compound & symmetry & theory & remark & κ$_L$,c(300 K) [W m-1 K-1] \\
\hline
rhombohedral ordered Ga$_{0.25}$Al$_{0.75}$Sb & R3m, #160 & PBEsol & doubtful & 26.85 \\